{"compound": "LaScCu₂Ga₂", "space_group": "P-3m1", "method": "r²SCAN", "plasma frequency [eV]": 3.65, "rms Fermi velocity [×10⁵ m/s]": 4.72, "resistivity times mean free path [×10⁻¹⁶ Ω m²]": 18.5, "lowest plasma frequency [eV]": 3.28, "highest plasma frequency [eV]": 3.82, "resistivity times mean free path along best axis [×10⁻¹⁶ Ω m²]": 17.9}
{"compound": "C16H12N6O6", "space_group": "P21/c", "method": "r²SCAN+rVV10", "energy above hull [meV/atom]": 270, "cohesive energy [eV/atom]": 5.18, "density [g/cm³]": 1.68}
{"compound": "Li₂TaNbO₄", "space_group": "P-6m2", "system": "600 K", "method": "r²SCAN", "frequency below which heat is carried (50%) [cm-1]": 173, "frequency below which heat is carried (90%) [cm-1]": 300}
{"compound": "Ba₃Sn₂Sb₄", "space_group": "C2/c", "method": "HSE06", "calculated band gap [eV]": 0.64}
{"compound": "IrAu₃", "space_group": "Pm-3m", "system": "lattice fixed to that of IrPd₃", "method": "r²SCAN-L", "remark": "doubtful", "density of states within about 0.2 eV of the Fermi level [states/eV per atom]": 0.738}
{"compound": "HgSn3SbP", "space_group": "P21/m", "method": "r²SCAN+rVV10", "mean Bader charge (Hg) [e]": -0.27, "mean Bader charge (Sn) [e]": 0.56, "mean Bader charge (Sb) [e]": -0.46, "mean Bader charge (P) [e]": -0.96}
{"compound": "Pb₃O(BO₃)F", "space_group": "Pbcm", "method": "r²SCAN+rVV10", "mean Bader charge (Pb) [e]": 1.38, "mean Bader charge (B) [e]": 2.40, "mean Bader charge (O) [e]": -1.42, "mean Bader charge (F) [e]": -0.83}
{"compound": "Cd₂HgZnSe₃S", "space_group": "Pmm2", "method": "HSE06", "lowest optical phonon at the zone centre (negative if imaginary) [cm⁻¹]": 29.10}